First-principles data

compound  symmetry  system  lab value  functional  remark  result
Na3CrO4  P21  -  -  HSE06  -  sizes of the largest moments within atomic spheres (Cr) 0.78 μB
Al3BSb3As  Amm2  -  -  SevenNet-0 (machine-learned potential)  -  volume 24.9 Å³ per atom
C13H10O4  P-1  -  -  r²SCAN+rVV10 shifted to the HSE06 gap  -  calculated onset above band gap 0.06 eV; onset of direct absorption at 10 per μm 2.99 eV; direct absorption at 589 nm 0.00 per μm; efficiency of an ideal solar cell 0.5 μm thick by direct absorption 5.4 %
a-Ge27S35Sb38  -  -  -  r²SCAN+rVV10  a learned potential made the glass; this method failed its lab check; its conductivities tend to be low  Allen-Feldman thermal conductivity at 300 K 0.167 W/(m K); thermal diffusivity at 300 K 0.117 mm²/s
Ba2ZnO3  C2/c  -  -  r²SCAN+rVV10  -  calculated least direct gap 3.43 eV
(100)-oriented Mg3Mo2Al18 surface  Fd-3m  terminated by Mg (out of MgAl4) over 4 Al  -  r2SCAN  -  work function 4.19 eV
ordered Cd0.25Hg0.5Zn0.25Te  Amm2  -  -  MACE-MPA-0 (machine-learned potential)  -  shear modulus (Hill average) 14.45 GPa; Young's modulus (Hill average) 38.26 GPa; Poisson's ratio (Hill average) 0.324; longitudinal speed of sound in a polycrystal 2.933 km/s; transverse speed of sound in a polycrystal 1.498 km/s; elastic Debye temperature 152.6 K
C11H11NOS2  P-1  -  -  r²SCAN+rVV10  -  nearest neighbours (H–N) 1.03 Å; nearest neighbours (C–H) 1.08 Å; nearest neighbours (C–N) 1.34 Å; nearest neighbours (C–O) 1.36 Å; nearest neighbours (C–C) 1.37 Å; nearest neighbours (C–S) 1.68 Å
AuTaS3  Cmcm  under 12 GPa pressure  -  PBEsol  -  volume 16.3 Å³ per atom
PbCdF6  P-31c  -  -  r²SCAN shifted to the HSE06 gap  -  refractive index at 589 nm (across c) 1.59; refractive index at 589 nm (along c) 1.61
Na3WN3  Cc  -  -  r2SCAN  -  bulk modulus 58 GPa
Sc2AlN3  Immm  +1.2% uniaxial strain along [010]  -  HSE06  -  calculated smallest direct gap 2.909 eV; energy relative to the unstrained cell 1.319 meV/atom; uniaxial stress, positive in tension 3.469 GPa
karrooite (MgTi2O5)  Cmcm  Ir substituting for Ti, 1 in 12  undoped MgTi2O5 (Cmcm): band gap 3.6 eV (298 K)  PBEsol  doubtful  calculated widest gap near the Fermi level 1.367 eV
Ca6Mg2In  P-3m1  -  -  r2SCAN  -  interband ε2 (3 eV) 4.1; interband ε2 (5 eV) 2.7
Fm-3m Al(111) on Pm-3m TmTl(110), fit 2  -  -  -  r²SCAN+rVV10  -  work of separation 1.77 J/m²; shortest distance across 2.82 Å; contact potential 0.272 eV
Ba2PuO2(PO4)2  C2/m  -  -  r2SCAN  -  electron effective mass 8.10 electron masses
Ba7Cl2F12  P-6  evaluated at temperature T = 300 K  -  r2SCAN  -  lattice thermal conductivity within one 100 nm grain (a) 0.86 W/(m K); lattice thermal conductivity within one 100 nm grain (b) 0.86 W/(m K); lattice thermal conductivity within one 100 nm grain (c) 1.1 W/(m K)
Mn3Pd12Al  P4/mmm  -  -  r2SCAN  -  volume 14.8 Å³ per atom
LiN  Immm  -  -  r2SCAN  -  electrons per atom (filled shells, N 2p) 3.8; band centre from the Fermi level (filled shells, N 2p) -6.02 eV
CaNi2O4  P2/c  -  -  r²SCAN+U  -  bulk modulus 138 GPa
molybdenite (MoS2)  P63/mmc  carbon-vacancy pair (C_S–V_S)  -  r2SCAN  -  binding energy (positive if they attract) (C_S(0) + v_S(0) → C_S–v_S(0)) 1.24 eV; binding energy (positive if they attract) (C_S(-1) + v_S(0) → C_S–v_S(-1)) 1.00 eV; binding energy (positive if they attract) (C_S(-1) + v_S(-1) → C_S–v_S(-2)) 0.52 eV
Hf2NiCu3AlGa  P3m1  1/1 superlattice  -  r2SCAN  -  density of states within about 0.4 eV of the Fermi level 0.418 states/eV per atom
TaNb4Sb4  I4/m  -  -  r2SCAN  -  colour CIELAB (L*) 75; colour CIELAB (a*) 0.00; colour CIELAB (b*) 4; colour CIELAB (C*) 4
ZnIn2TeS3  P2/m  -  -  r²SCAN+rVV10  -  bulk over shear modulus 2.05; longitudinal sound speed 3.55 km/s; transverse sound speed 1.93 km/s; mean sound speed 2.15 km/s; Debye temperature 218 K; minimum lattice thermal conductivity 0.48 W/(m K)